Computed values

MnZn5 (space group P4/mmm)
functional: r2SCAN
site moments (Mn): 3.55 μB

cadmium hydroxide chloride (space group No. 186)
functional: r2SCAN+rVV10
quadrupole coupling size (Cl): 4.17 MHz
highest NQR line (Cl): 2.09 MHz

Heusler ScCo2Sn
functional: LDA
net moment: 0.26 μB/atom
lab value: saturation moment per atom 0.255 μB (at 4.2 or 5 K)

tribarium tungstate (space group No. 148), at T = 600 K
functional: r2SCAN
median free path (heat carriers): 21 nm
median speed (heat carriers): 2.0 km/s
median lifetime (heat carriers): 8.8 ps

SiGe (space group No. 156), +3% equibiaxial strain in (0001)
functional: PET-MAD-S 1.6 (machine-learned potential)
lowest optical phonon at the zone centre (negative if imaginary): 57.53 cm⁻¹

Lu2WO6 (space group No. 19), W vacancy
functional: HSE06
transition level above valence band (+1/-1): 1.91 eV
transition level below conduction band (+1/-1): 3.06 eV
transition level above valence band (-3/-4): 2.77 eV
transition level below conduction band (-3/-4): 2.20 eV
transition level above valence band (-4/-6): 3.48 eV
transition level below conduction band (-4/-6): 1.48 eV

Ni50Al29Si9B12 glass
functional: r2SCAN
remark: a learned potential made the glass
density: 6.028 g/cm³
mean coordination: 11.62
mean bond length: 2.490 Å
formation energy: -0.372 eV/atom

Na5Ti2Si2O9(PO4) (space group P-1)
functional: r2SCAN
elastic constant (C11): 197 GPa
elastic constant (C12): 73.9 GPa
elastic constant (C13): 40.6 GPa
elastic constant (C22): 188 GPa
elastic constant (C23): 64.3 GPa
elastic constant (C33): 130 GPa

Ga3AlN3Sb (space group No. 8), -1.2% equibiaxial strain in (001)
functional: r2SCAN
lowest optical phonon at the zone centre (negative if imaginary): 116.6 cm⁻¹

YAgSi (space group No. 189)
functional: r2SCAN
colour CIELAB (L*): 74
colour CIELAB (a*): 0.00
colour CIELAB (b*): -2
colour CIELAB (C*): 2

Ba3AgZn2 (space group No. 123)
functional: r2SCAN
reflectance (450 nm): 57 %
reflectance (550 nm): 49 %
reflectance (633 nm): 42 %
reflectance (650 nm): 43 %

CuTi11O24 (space group No. 71)
functional: r2SCAN+U
volume: 10.4 Å³/atom

TiNiRhCu (space group Pmmm)
functional: r2SCAN
elastic constant (C11): 292 GPa
elastic constant (C12): 184 GPa
elastic constant (C13): 163 GPa
elastic constant (C22): 302 GPa
elastic constant (C23): 141 GPa
elastic constant (C33): 302 GPa

CaZrO3/PbHf0.25Sn0.75O3 heterojunction, pseudomorphic on La0.5Bi0.5ScO3(001)
functional: a dielectric-dependent hybrid + SOC
remark: this method failed a lab check: barrier for electrons
electron barrier from the first layer into the second: -1.850 eV

ScAuGa5 (space group No. 123)
functional: r2SCAN
shear modulus: 18.8 GPa
Young's modulus: 52.6 GPa
Poisson ratio: 0.40
density: 7.75 g/cm³
hydrostatic bulk modulus: 84.1 GPa
universal anisotropy index: 1.2

BeZnSTe (space group R3m), -0.8% uniaxial strain along [0001]
functional: r2SCAN
mean transverse strain: 0.206 %